r2SCAN shifted to the HSE06 gap predicts that Rb2Li2CeO4 (space group C2/m, #12) has an onset of direct absorption at 1 per μm of 4.49 eV, a calculated onset above band gap of 0.24 eV, an onset of direct absorption at 10 per μm of 4.71 eV, a direct absorption at 589 nm of 0.00 per μm and an efficiency of an ideal solar cell 0.5 μm thick by direct absorption of 0.0 %.
HSE06 predicts that Ca5PdAg4 (space group P4/mmm, #123) (+1% axial strain along [100] at fixed cross-section) has a density of states within about 0.2 eV of the Fermi level of 0.464 states/eV per atom, an energy relative to the unstrained cell of 0.496 meV/atom and a uniaxial stress, positive in tension of 0.621 GPa.